Within r²SCAN+rVV10, TlMgInBr6 (P312) is found to have an energy above hull of 30 meV/atom, a cohesive energy of 2.95 eV/atom, a density of 4.64 g/cm³ and a formation energy with spin-orbit coupling of -1.186 eV/atom.
NiMnCl4 (P2/m) was studied in r²SCAN+U+rVV10, where its energy above hull equals 12 meV/atom and its density equals 3.31 g/cm³.
Within DFT (r2SCAN), CaAgAs (P63/mmc) is found to have an energy above hull of 42 meV/atom, a cohesive energy of 3.47 eV/atom and a density of 5.52 g/cm³.
CdInAlCl6 (P312) was studied in r²SCAN+rVV10, where its energy above hull equals 59 meV/atom, its cohesive energy equals 3.22 eV/atom and its density equals 3.13 g/cm³.
Within DFT (r2SCAN), MgHg(SeO4)2 (C2/m) is found to have an energy above hull of 0.0 meV/atom, a cohesive energy of 3.59 eV/atom, a density of 5.05 g/cm³ and a formation energy with spin-orbit coupling of -1.083 eV/atom.
Rb3MnIn3Br8 (R-3m) was studied in r²SCAN+U+rVV10, where its energy above hull equals 76 meV/atom and its density equals 3.71 g/cm³.
Rb3Pa2S5Br2 (I4/mmm) was studied in r²SCAN+rVV10, where its energy above hull equals 70 meV/atom, its cohesive energy equals 4.71 eV/atom, its density equals 4.47 g/cm³ and its formation energy with spin-orbit coupling equals -1.843 eV/atom.
monoclinic GaTe (C2/m) was studied in r²SCAN+rVV10, where its energy above hull equals 0.0 meV/atom, its cohesive energy equals 3.18 eV/atom, its density equals 5.38 g/cm³ and its formation energy with spin-orbit coupling equals -0.409 eV/atom. When GaTe (C2/m) is measured, the density is 5.44 g/cm³ (monoclinic) and the formation enthalpy is -78 kJ/mol (298 K, calorimetry).
Within DFT (r2SCAN), Ac3NpO7 (Cmcm) is found to have an energy above hull of 0.0 meV/atom, a cohesive energy of 6.82 eV/atom, a density of 8.87 g/cm³ and a formation energy with spin-orbit coupling of -3.665 eV/atom.
Within r²SCAN+rVV10, Na3Ca3GaSb4 (P63mc) is found to have an energy above hull of 0.0 meV/atom, a cohesive energy of 3.06 eV/atom, a density of 3.81 g/cm³ and a formation energy with spin-orbit coupling of -0.850 eV/atom.
Within r²SCAN+U, Y2Ni2O7 (Fd-3m) is found to have an energy above hull of 66 meV/atom and a density of 5.73 g/cm³.
Within r²SCAN+rVV10, Rb2USe2Br2 (I4/mmm) is found to have an energy above hull of 66 meV/atom, a cohesive energy of 4.01 eV/atom, a density of 4.62 g/cm³ and a formation energy with spin-orbit coupling of -1.716 eV/atom.
Na5TaS4Cl2 (Amm2) was studied in r²SCAN+rVV10, where its energy above hull equals 41 meV/atom, its cohesive energy equals 3.98 eV/atom, its density equals 2.76 g/cm³ and its formation energy with spin-orbit coupling equals -1.567 eV/atom.
Ba6Ge2F (P21/c) was studied in DFT (r2SCAN), where its energy above hull equals 87 meV/atom, its cohesive energy equals 3.35 eV/atom and its density equals 4.63 g/cm³.
Within r²SCAN+rVV10, Cd3AsIBr2 (Pm) is found to have an energy above hull of 34 meV/atom, a cohesive energy of 2.26 eV/atom, a density of 5.11 g/cm³ and a formation energy with spin-orbit coupling of -0.620 eV/atom.
Within DFT (r2SCAN), NaNiPS4 (I4/mcm) is found to have an energy above hull of 15 meV/atom, a cohesive energy of 3.65 eV/atom and a density of 2.52 g/cm³.
Ba3La2UP6 (C2/m) was studied in r²SCAN+rVV10, where its energy above hull equals 43 meV/atom, its cohesive energy equals 4.94 eV/atom, its density equals 5.25 g/cm³ and its formation energy with spin-orbit coupling equals -1.418 eV/atom.
CeTmS3 (P21/m) was studied in DFT (r2SCAN) (remark: 4f levels left out), where its energy above hull equals 2 meV/atom, its density equals 5.88 g/cm³ and its net moment without the 4f moments of Tm equals 1 μB per formula unit. Measurements on CeTmS3 (P21/m) find a density of 5.8 g/cm³ (CeTmS3 type, X-ray).
Ca2AlVO6 (C2/m) was studied in DFT (r2SCAN), where its energy above hull equals 49 meV/atom, its cohesive energy equals 6.06 eV/atom and its density equals 4.11 g/cm³.
Na3Sc2(BO3)3 (R-3c) was studied in DFT (r2SCAN), where its energy above hull equals 4 meV/atom, its cohesive energy equals 6.11 eV/atom and its density equals 2.62 g/cm³.
C22H24N4O10 (P-1) was studied in r²SCAN+rVV10, where its energy above hull equals 209 meV/atom, its cohesive energy equals 4.94 eV/atom and its density equals 1.53 g/cm³.
BaPuCl6 (R-3) was studied in r²SCAN+U, where its energy above hull equals 24 meV/atom and its density equals 3.71 g/cm³.
Tl3BiBr6 (P21/c) was studied in r²SCAN+rVV10, where its energy above hull equals 24 meV/atom, its cohesive energy equals 2.76 eV/atom, its density equals 6.20 g/cm³ and its formation energy with spin-orbit coupling equals -0.817 eV/atom.
Within r²SCAN+rVV10, C14H12N2O3 (P-1) is found to have an energy above hull of 198 meV/atom, a cohesive energy of 5.18 eV/atom and a density of 1.56 g/cm³.